Computed values

HSE06 hybrid DFT predicts that Ca₇Sb₈O₂₇ (space group R3m) has a unit cell volume (hexagonal axes, 126 atoms) of 1653 Å³.
r2SCAN meta-GGA gives Sc₂NiIr (space group Fm3̄m) a unit cell volume (Z = 4) of 258.4 Å³.